Calculated properties

Crystal	Symmetry	Functional	Result
La$_4$Ru$_3$	No. 12	r2SCAN	elastic stiffness constant C$_{44}$ 9.1 GPa; elastic stiffness constant C$_{55}$ 17.0 GPa; elastic stiffness constant C$_{66}$ 6.8 GPa; elastic stiffness constant C$_{15}$ -2.9 GPa; elastic stiffness constant C$_{25}$ -2.8 GPa; elastic stiffness constant C$_{35}$ -0.9 GPa
NbZnGaAl	No. 119	r2SCAN	elastic stiffness constant C$_{11}$ 212 GPa; elastic stiffness constant C$_{12}$ 156 GPa; elastic stiffness constant C$_{13}$ 55.6 GPa; elastic stiffness constant C$_{33}$ 247 GPa; elastic stiffness constant C$_{44}$ 95.0 GPa; elastic stiffness constant C$_{66}$ 165 GPa
Ba$_6$Sb$_3$As	No. 14	r2SCAN+rVV10	elastic stiffness constant C$_{11}$ 37.6 GPa; elastic stiffness constant C$_{12}$ 23.4 GPa; elastic stiffness constant C$_{13}$ 17.1 GPa; elastic stiffness constant C$_{22}$ 55.8 GPa; elastic stiffness constant C$_{23}$ 18.0 GPa; elastic stiffness constant C$_{33}$ 28.4 GPa
BaAg2F8	I-4	r2SCAN	elastic stiffness constant C$_{11}$ 39.2 GPa; elastic stiffness constant C$_{12}$ 26.7 GPa; elastic stiffness constant C$_{13}$ 20.9 GPa; elastic stiffness constant C$_{33}$ 34.8 GPa; elastic stiffness constant C$_{44}$ 9.2 GPa; elastic stiffness constant C$_{66}$ 11.8 GPa